Simulation summary

Task: estimate the r2SCAN+rVV10 result for C9S (space group C2/m).
Answer: total magnetic moment 0.00 μB per formula unit

Q: What does r2SCAN+rVV10 give for TlTbCl4 (space group C2/c) (remark: 4f moments left out)?
A: The net magnetic moment is 0.00 μB per formula unit.

Task: estimate the r2SCAN+rVV10 result for BiMg2VO6 (space group Cmcm).
Answer: net magnetic moment 0.00 μB per formula unit

Q: What does r2SCAN+U give for TiSbO2 (space group C2/c)?
A: The magnetic moment per formula unit is 0.00 μB.

Task: estimate the r2SCAN+rVV10 result for NaBe2F5 (space group P321).
Answer: magnetic moment 0.00 μB/formula unit

Task: estimate the DFT-r2SCAN result for Ti8Fe16AlSi7 (space group Fm-3m).
Answer: magnetic moment per formula unit 0.00 μB

Task: estimate the r2SCAN+rVV10 result for Rb3SeS2 (space group Pbam).
Answer: magnetic moment 0.00 μB per formula unit

Q: What does DFT-r2SCAN give for LiSr3Fe2N3 (space group Cccm)?
A: The total spin moment is 0.00 μB/formula unit.

Q: What does WC give for B2 TmZn (remark: another spin order may be lower)?
A: The total magnetic moment per formula unit is 1.29 μB.

Task: estimate the DFT-r2SCAN result for Ba3Nb8O21 (space group P63/mcm) (remark: the magnetic order is undecided).
Answer: total spin moment 2.72 μB per formula unit

Task: estimate the DFT-HSE06 result for NaLiHgO2 (space group P4/nmm).
Answer: magnetic moment 0.00 μB/formula unit

Task: estimate the r2SCAN+rVV10 result for Li2CdI4 (space group I-42m).
Answer: total magnetic moment 0.00 μB/formula unit